Computed values

PET-OMat-S (machine-learned potential) gives Pb2Mg2S3Se in P3m1 a volume of the conventional unit cell of 239.2 Å³ and a number of formula units Z of 1.
GGA-PBEsol gives cubic K₂NaGaH₆ in #225 a conventional cell volume (40 atoms) of 516.1 Å³.
GGA-PBEsol predicts that Na6Si3OS8 in P21/c has a unit cell volume of 1566 Å³ and a number of atoms in the cell of 72.
PET-OMat-S (machine-learned potential) gives triclinic SnGe₂Si₂ in #1 a unit cell volume of 490.9 Å³ and a number of atoms in the cell of 20.
r²SCAN gives SrBi4Te3 in Pm-3m a cell volume V (Z = 1) of 280.1 Å³.
r²SCAN+rVV10 gives hexagonal Li₄Co₂Si₃ in #189 a unit-cell volume of 122.8 Å³ and a number of formula units Z of 1.
r²SCAN predicts that Pb3ZrTi2O9 in Pmm2 has a unit cell volume (Z = 1) of 204.1 Å³.
GGA-PBEsol gives CaPb4Se3S2 in Cm a conventional cell volume (20 atoms) of 536.3 Å³.
r²SCAN predicts that tetragonal SrHgCl₄ in #88 has a unit cell volume (24 atoms) of 665.3 Å³.
GFN1-xTB (tight binding) predicts that rhombohedral GaAl₂BP₄ in #160 has a unit cell volume (hexagonal axes, 24 atoms) of 464.7 Å³.
r²SCAN gives tetragonal Fe₁₆Ag₂Ga₅Te₄ in #123 a volume of the conventional unit cell (Z = 1) of 427.7 Å³ and a volume per atom of 15.84 Å³.
SevenNet-l3i5 (machine-learned potential) predicts that rhombohedral Ba₃Mg₂ZnB₃O₉F₃ in #146 has a cell volume V (hexagonal axes) of 888.0 Å³, a number of formula units Z of 3 and a volume per atom of 14.10 Å³.
r²SCAN gives tetragonal Al₂Sc₂Zr in #139 a volume of the unit cell of 205.4 Å³ and a number of formula units Z of 2.
HSE06 predicts that trigonal SrNi₂F₆ in #162 has a cell volume of 126.2 Å³, a number of formula units Z of 1 and a volume per atom of 14.02 Å³.
r²SCAN gives Mg3Zr4N7 in R3 a volume of the conventional unit cell (hexagonal axes) of 482.6 Å³, a number of atoms in the cell of 42 and a volume per atom of 11.49 Å³.
HSEsol predicts that orthorhombic TaGeW₂Si₂ in #38 has a cell volume (Z = 2) of 176.4 Å³ and a volume per atom of 14.70 Å³.
r²SCAN gives cubic La₃CAs in #221 a unit cell volume (5 atoms) of 132.9 Å³ and a volume per atom of 26.57 Å³.
r²SCAN predicts that orthorhombic SrRu₂GeN in #63 has a cell volume V (Z = 4) of 324.8 Å³ and a volume per atom of 16.24 Å³.
LDA predicts that rhombohedral PbGeS₂ in #166 has a conventional cell volume (hexagonal axes) of 259.0 Å³, a number of formula units Z of 3 and a volume per atom of 21.58 Å³.
r²SCAN predicts that HfSiSe in P4/nmm has a conventional cell volume (Z = 2) of 115.6 Å³.
r²SCAN+rVV10 predicts that rhombohedral Hf₂VS₃Se₃ in #146 has a cell volume V (hexagonal axes) of 602.7 Å³ and a number of atoms in the cell of 27.
r²SCAN+rVV10 gives rhombohedral AgNb₃VS₈ in #160 a volume of the conventional unit cell (hexagonal axes, Z = 3) of 724.6 Å³.
r²SCAN predicts that monoclinic thorium molybdate in #14 has a unit cell volume of 744.9 Å³ and a number of formula units Z of 4.
PET-MAD-S 1.6 (machine-learned potential) predicts that orthorhombic Ag₂HgGeSe₂Te₂ in #42 has a unit-cell volume (32 atoms) of 943.0 Å³.
r²SCAN+rVV10 gives trigonal tungsten sulfoselenide in #164 a unit cell volume of 232.3 Å³ and a number of atoms in the cell of 12.
MS-B86bl predicts that triclinic Ba₂LaRuO₆ in #2 (remark: not the ground state) has a unit cell volume (Z = 1) of 159.3 Å³.
r²SCAN predicts that monoclinic AgMoO₂(PO₄) in #5 has a unit cell volume of 268.2 Å³ and a number of formula units Z of 2.
r²SCAN predicts that Cs2KIF8 in I-4m2 has a unit-cell volume (Z = 2) of 481.9 Å³.
SevenNet-0 (machine-learned potential) predicts that HgZn3STe3 in P3m1 has a cell volume of 230.6 Å³, a number of atoms in the cell of 8 and a volume per atom of 28.82 Å³.
WC predicts that tetragonal NiZnGa in #131 has a unit-cell volume of 88.23 Å³ and a number of atoms in the cell of 6.
HSE06 gives orthorhombic ZrNi₅ in #65 a cell volume V of 144.0 Å³ and a number of atoms in the cell of 12.
r²SCAN predicts that AuBe5-type UNi₅ has a volume of the unit cell (Z = 4) of 301.4 Å³.